Calculations on monoclinic Nb10Mo (C2/m) with DFT (r2SCAN) yield a volume of the conventional unit cell of 390.9 Å³ and a number of atoms in the cell of 22.